## cubic AgCl₆Cs₂Sc [Fm-3m]
HSE06 results
theoretical smallest direct gap: 4.91 eV
theoretical energy gap including spin-orbit interaction: 4.87 eV

## orthorhombic K₂O₂Pt [Immm]
HSE06+D3 results
theoretical smallest direct gap: 3.25 eV
crystal density: 6.21 g/cc
energy relative to competing phases: 19 meV per atom

## monoclinic K₂NiO₄Sn [C2]
HSE06 results
theoretical smallest direct gap: 3.03 eV
theoretical energy gap including spin-orbit interaction: 2.97 eV

## rhombohedral BiInNa₂Te₄ [R-3m]
HSE06 results
theoretical smallest direct gap: 1.30 eV
theoretical energy gap including spin-orbit interaction: 0.69 eV